- Hf-Ti-Ni compound Hf2TiNi (space group P4mm): DFT-r2SCAN average volume per atom 17.6 Å^3/atom
- potassium cerium mercury bromide KCeHg2Br8 (space group P-1): r²SCAN+rVV10 energy above the convex hull 77 meV atom⁻¹, crystal binding energy relative to isolated atoms 2.82 eV atom⁻¹, calculated density 4.90 g/cc, DFT+SOC formation energy -1.262 eV atom⁻¹
- calcium gold indium nitride Ca4AuInN2 (space group Amm2): DFT-r2SCAN compression modulus 54 GPa
- KTaxNb1−xO3 (x = 0.25)/LaScO3 heterostructure, strained to YScO3 (001): a dielectric-dependent hybrid + SOC (remark: this method failed a lab check: barrier for electrons) conduction band step from KTa0.25Nb0.75O3 to LaScO3 3.193 eV
- barium cobalt oxide BaCoO3 (space group Cmcm), (100) slab, 8.5 Å thick film: HISS maximum atom-resolved spin moment 2.248 Bohr magnetons
- Cl interstitial at the NiSi(212)/Si(001) interface, areal density 0.56 × 10¹⁴ cm⁻²: DFT-r2SCAN (remark: another sort of site lies lower; the contact is strongly strained; an idealized interface; this method failed its lab check) interface segregation energy E_seg with respect to bulk Si -2.08 eV, interface segregation energy with respect to a bulk-like site in NiSi -4.27 eV
- zirconium ruthenium platinum antimonide Zr2RuPtSb2 (space group I-42d): r²SCAN + SOC magnitude of the valence-band spin splitting 0.00 meV, conduction band spin-splitting energy 0.00 meV
- sodium tungsten oxide Na2W4O13 (space group C2/m), electrons as charge carriers: r²SCAN + SOC highest power factor normalised by the relaxation time at 300 K 9.5 ×10¹⁰ W/(m K² s), highest power factor normalised by the relaxation time at 600 K 18 ×10¹⁰ W/(m K² s), highest power factor normalised by the relaxation time at 900 K 24 ×10¹⁰ W/(m K² s)